{"compound": "PtSeS/PtS₂ bilayer", "method": "r2SCAN+rVV10 with HSE06 band edges", "conduction band lineup (PtSeS measured from PtS₂) [eV]": -0.326}
{"compound": "rhombohedral Y₂FeRu₃", "space_group": "R3̄m", "method": "r2SCAN + SOC", "Fe orbital moment for magnetization along the c axis [μ_B]": 0.058, "Ru orbital moment for magnetization along the c axis [μ_B]": -0.005, "orbital moment of Y for a-axis magnetisation [μ_B]": -0.001, "orbital moment of Fe for a-axis magnetisation [μ_B]": 0.058}